Simulation summary

rhombohedral ordered Ba0.5Sr0.5F (R-3m); DFT-r2SCAN; vib. free energy (50 K) 27 meV atom⁻¹; vib. free energy (100 K) 21 meV atom⁻¹; vib. free energy (200 K) -1 meV atom⁻¹; vib. free energy (298 K) -35 meV atom⁻¹; vib. free energy (600 K) -181 meV atom⁻¹; vib. free energy (1000 K) -435 meV atom⁻¹
monoclinic ordered ZrSe0.5S1.5 (C2/m); r2SCAN+rVV10; Zr root mean square displacement (1D RMSD) at 298 K 0.106 Å; Se root mean square displacement (1D RMSD) at 298 K 0.096 Å; S root mean square displacement (1D RMSD) at 298 K 0.097 Å
monoclinic PuU2Tl3S6 (C2/m); r2SCAN+rVV10; ΔHf -1.40 eV atom⁻¹
orthorhombic SnSr3Se4 (Pmm2); r2SCAN+rVV10 (remark: without LO-TO splitting); highest-frequency Γ mode without LO–TO splitting 169 cm⁻¹
tetragonal Cu3PS4 (I-42m); DFT-r2SCAN; highest polar longitudinal optical phonon frequency 489 cm⁻¹
tetragonal Ta5Ge3 (I4/mcm), (1 1 0) surface, terminated by 2 Ta over Ge; DFT-r2SCAN; work function φ 4.04 eV
triclinic C4H20Cl6Ir2O6 (P-1), -0.8% (001) biaxial strain; HSE06+D3(BJ); calculated band-gap energy 3.74 eV
Ba3Ga8 (Immm); DFT-r2SCAN; volume dependence of the magnetic moment, ∂ln m/∂ln V -1.77; inverse volume compressibility 43.7 GPa
orthorhombic MgSrGe (Pnma); DFT-r2SCAN; ΔHf -0.63 eV atom⁻¹
cubic MoCoRa2O6 (Fm-3m); r2SCAN+U; Néel temperature 20 K; TMF 27 K; paramagnetic Curie–Weiss temperature -30 K; bandwidth of spin-wave excitations 5.0 meV
triclinic C17H15N3O4S (P-1), F incorporated on the O sublattice, Wyckoff position 2i (0.48, 0.56, 0.74), chemical potentials set by the decomposition products; r2SCAN+rVV10 with HSE06 band edges; ΔEf(q = +1) with the Fermi energy at the VBM 1.05 eV; ΔEf(q = 0) with the Fermi energy at the VBM 1.50 eV; ΔEf(q = -1) with the Fermi energy at the VBM 3.96 eV
monoclinic Bi3SbTe6 (P21/m); r2SCAN and r2SCAN+rVV10; highest polar longitudinal optical phonon frequency 166 cm⁻¹
orthorhombic MgCaGe (Pnma), p-type transport; HSE06 + spin-orbit coupling; thermoelectric power (TEP) at 600 K with doping of 1e+19 per cubic centimetre 226 μV/K; thermoelectric power (TEP) at 600 K with doping of 1e+20 per cubic centimetre 136 μV/K; thermoelectric power (TEP) at 600 K with doping of 1e+21 per cubic centimetre 68 μV/K
rhombohedral GaNi2SbO6 (R3); r2SCAN+U; distance to the convex hull 34 meV atom⁻¹; ρ 6.52 g/cm3; E_form (SOC) -1.620 eV atom⁻¹
zinc-blende InP (F-43m), P on In's site next to Zn on In's site; DFT-HSE06; pairing energy for EF at the VBM (energy cost of separating the pair) 0.57 eV; pairing energy for EF at midgap (energy cost of separating the pair) 0.57 eV; pairing energy for EF at the CBM (energy cost of separating the pair) 0.08 eV; pairing energy for neutral defects (energy cost of separating the pair) 1.42 eV
LaGdO3 (Pnma); r2SCAN shifted to the HSE06 gap; refractive index along the a axis at 589 nm 2.04; refractive index along the b axis at 589 nm 2.00; nc(589 nm) 2.06
monoclinic Be3Te8SeO16F12 (Pm); HSE06+D3; calculated lowest direct bandgap 5.18 eV; ρ 4.70 g/cm3; E_hull (compound itself excluded from the hull) 26 meV atom⁻¹
triclinic Mn7F18 (P-1); DFT-HSE06; maximum magnitude of the atomic-sphere moment μ(Mn) 4.16 μ_B
orthorhombic MnPt2Ge (Cmcm); DFT-r2SCAN; absolute local spin moment on Mn including SOC 4.14 μ_B; total spin moment (SOC included) 4.28 μB per formula unit
orthorhombic BaSbO2Cl (Cmcm), temperature: 300 K; DFT-r2SCAN; median vg of heat-carrying phonons along the direction of lowest κ 1.7 km/s; τ_median of heat carriers along the axis of smallest κ 30 ps
monoclinic ordered K0.4Li0.6I (C2/m); r2SCAN+rVV10 shifted to the HSE06 gap; long-wavelength index of refraction 1.85; electronic part of the relative permittivity (εel) 3.41; refractive index at 589 nm 1.89; long-wavelength birefringence 0.006; Δn(589 nm) 0.007; Vd 27
monoclinic C2F3N (P21/c), external pressure of 1.5 GPa; MACE-MPA-0+D3(BJ) (machine-learned potential); mean atomic volume 12.8 A^3/atom
monoclinic GaPtLa2 (P21/m); DFT-r2SCAN; bulk modulus B 65 GPa
triclinic C10H11NO4 (P-1); r2SCAN+rVV10; me* (13° from [1−10]) 11 m0; me* (27° from [111]) 23 m0; me* (13° from [11−1]) 35 m0